Computed values

When KMgAlH6 [I4/mmm] is calculated with DFT-r2SCAN, the net magnetic moment μ is 0.00 μ_B/atom.
We ran DFT-r2SCAN on HT-copper cyanide [R3m] and found that its net magnetic moment μ is 0.00 μ_B/atom.